compound	symmetry	theory	amount by which the random phase approximation underestimates the cohesive energy [eV/atom]
strontium hydride iodide (SrHI)	P4/nmm, No. 129	derived from diffusion Monte Carlo on cohesion (with LDA's fixed nodes) and from the RPA on formation and cohesion (on r2SCAN's orbitals)	0.12